First-principles data

[r2SCAN] (11-20) Zr5CoSb3 surface (P63/mcm, hexagonal): vacuum work function = 3.95 eV
[r2SCAN] TaTi3 (I4/mmm, tetragonal): calculated electronic band gap = 0.00 eV; vs experiment: TaTi3 (phase not stated): band gap = 0 eV (a metal, no gap)
[r2SCAN] Ag5Au4Zn2 (P2/m): ε2^inter(3 eV) = 5.2, ε2^inter(5 eV) = 3.8
[r2SCAN with HSE06 band edges] Ta2FePtSn2 (I-42d, tetragonal), As_Sn center, in the growth that favours it most (remark: further charges may be stable): energy of formation for net charge +1 with the electron chemical potential at the VBM = 0.34 eV, energy of formation for net charge 0 with the electron chemical potential at the VBM = 1.74 eV
[HSE06] CaLa2B10O19 (C2): calculated electronic band gap = 7.58 eV; vs experiment: band gap = 8.3 eV
[r2SCAN+rVV10] Rb2Nb3Cl9 (C2/m): ΔHf = -1.84 eV atom⁻¹
[r2SCAN] Mn5B3 (I4/mcm): one-dimensional rms displacement of Mn atoms at 0 K = 0.036 Å, one-dimensional rms displacement of B atoms at 0 K = 0.056 Å
[r2SCAN+rVV10] hexagonal Pt2B(0001)/hexagonal CuAlO2(11-20) junction: shortest interatomic distance across the interface = 2.52 Å, dipole-induced potential shift at the interface = 0.95 eV
[r2SCAN+rVV10] non-crystalline B–H (68 at.% B and 32 at.% H, ρ = 1.877 g/cm³) (remark: a learned potential made the glass): modulus of elasticity = 181.538 GPa, average coordination number = 6.149, average bond length = 1.777 Å, energy of formation from the elements = 0.086 eV atom⁻¹, calculated pressure = 7.625 GPa
[r2SCAN + spin-orbit coupling] La2FeSbO7 (Imma, orthorhombic): magnetocrystalline anisotropy coefficient = 0.081 MJ/m³, magnetocrystalline energy = 0.075 meV per magnetic atom
[r2SCAN] Ba5GaSi2 (I4/mcm, tetragonal), neutral V_Ba center (13-fold site), 32-atom cell: electronic density of states near the Fermi level (within about 0.4 eV) = 0.882 states/eV per atom
[optB88-vdW] TaW4Mo4 (I4/mmm, tetragonal): electronic density of states near the Fermi level (within about 0.2 eV) = 0.490 states/eV per atom
[r2SCAN] Ni3Zn (Cmmm): L* value = 84, a* = 0.00, CIELAB b* = 4, C* value in CIELAB color space = 4
[r2SCAN] Ca6Zn16N (Im-3m, cubic): DOS at the Fermi level = 0.58 per eV per atom
[r2SCAN] MnPd10 (C2/m, monoclinic): calculated electronic band gap = 0.00 eV
[r2SCAN] LaYRh4Si4 (P4/mmm, tetragonal): plasma energy ħω_p = 3.74 eV, root mean square (RMS) electron velocity on the Fermi surface = 4.39 ×10⁵ m/s, resistivity–mean free path product (ρλ) = 18.4 ×10⁻¹⁶ Ω m², minimum unscreened plasma frequency = 3.46 eV, maximum plasma frequency = 4.25 eV, resistivity–mean free path product along the best axis = 16.9 ×10⁻¹⁶ Ω m²
[HSE06] Ba4Pd3 (I-43d, cubic), Li_Pd center, 1 in 12 (remark: doubtful: it includes the strain energy of another functional's geometry): energy of substitution = 1.76 eV
[r2SCAN+rVV10 and r2SCAN] HgBeTe2 (Pmc21, orthorhombic): maximum TSM electromechanical coupling k² = 0.4 %, largest thin-film piezoelectric coefficient e31,f = 0.11 C m⁻², maximum energy harvesting figure of merit = 0.11 GPa
[r2SCAN+rVV10] Tl2SrPaBr8 (P2/m, monoclinic): energy above the ground-state hull = 86 meV/atom, cohesive energy = 3.69 eV atom⁻¹, D_calc = 4.94 g/cm^3, ΔEf with SOC = -1.541 eV atom⁻¹
[r2SCAN+rVV10] Rb2SnBr4 (Cmmm, orthorhombic): electron effective mass for density of states calculations = 3.1 m_0, effective density of states in the conduction band at 300 K = 1.4e+20 per cm³, energy of the next conduction band above the lowest one = 1.04 eV, hole effective mass = 4.2 m_0, hole DOS effective mass = 7.1 m_0, effective density of states for holes at T = 300 K = 4.8e+20 per cm³
[r2SCAN] SrRuN3 (P2/m, monoclinic), at 600 K (remark: metallic, and in good metals electrons carry most of the heat; the lattice part leaves out scattering by electrons, so may be too high): lattice thermal conductivity κL of an individual 100 nm crystallite along the a axis = 1.9 W/m-K, lattice contribution to the thermal conductivity along b within one grain of size 100 nm = 0.92 W/m-K, c-axis κph within one 100 nm crystallite = 1.8 W/m-K
[r2SCAN+rVV10] RbGdS2 (R-3m), (0001) surface, ending in half a plane of Rb over S, from the bulk band edges: surface electron affinity (EA) = -0.71 eV
[PBEsol] Fe5Co6Ga (Immm, orthorhombic): a-axis lattice constant = 3.971 Å, unit-cell edge length b = 5.614 Å, c-axis length = 11.92 Å, D_calc = 8.779 g/cm^3, avg. NN distance rNN = 2.413 Å
[r2SCAN] huntite-type neodymium aluminum borate: Nd c-axis RMS displacement at 298 K = 0.072 Å, √⟨u_⊥c²⟩ of Nd at 298 K = 0.070 Å, Al c-axis RMS displacement at 298 K = 0.062 Å, √⟨u_⊥c²⟩ of Al at 298 K = 0.058 Å, B c-axis RMS displacement at 298 K = 0.071 Å, √⟨u_⊥c²⟩ of B at 298 K = 0.060 Å